Simulation summary

- Sc4BiTe3 (Pmmm): PET-OMat-S (machine-learned potential) unit cell volume 208.7 Å³, number of formula units Z 1
- ZnSnO2 (P4mm): LDA unit cell volume (Z = 1) 62.39 Å³, volume per atom 15.60 Å³
- PdAg3 (P63/mmc): PET-OMAD-S (machine-learned potential) unit-cell volume (Z = 2) 128.4 Å³
- Zn2AlInN2O2 (Pc): PBEsol+D3 unit-cell volume (16 atoms) 195.8 Å³, volume per atom 12.24 Å³
- TiSiC2 (P-4m2): r²SCAN volume of the conventional unit cell (Z = 1) 46.96 Å³
- W2TiMoSi8 (P-1): GGA-PBE unit-cell volume 165.2 Å³, number of atoms in the cell 12
- In5P4As (R3m): AM05 cell volume V (hexagonal axes, 30 atoms) 796.4 Å³
- Ba4CrCuF12 (C2/m): GGA-PBEsol unit-cell volume (36 atoms) 561.1 Å³, volume per atom 15.59 Å³
- TaCo (Cmcm): PET-OMAD-S (machine-learned potential) volume of the unit cell (Z = 12) 328.9 Å³, volume per atom 13.70 Å³
- Zn4N (Pm-3m): PET-OMAD-S (machine-learned potential) cell volume V (5 atoms) 68.41 Å³, volume per atom 13.68 Å³
- La11V4O26 (P-1): r²SCAN volume of the conventional unit cell 657.2 Å³, number of atoms in the cell 41
- SrHfP2O8 (P-3): HSE unit-cell volume (Z = 1) 169.3 Å³
- stephanite (Ag5SbS4): GGA-PBEsol conventional cell volume 798.6 Å³, number of formula units Z 4
- HfZrCrN3 (P3m1): MACE-MPA-0 (machine-learned potential) conventional cell volume 64.14 Å³, number of atoms in the cell 6
- Cs2KZrOF5 (I4mm): HSE conventional cell volume (20 atoms) 411.3 Å³
- FePtCu (P2_1/m): r²SCAN unit-cell volume (Z = 2) 79.08 Å³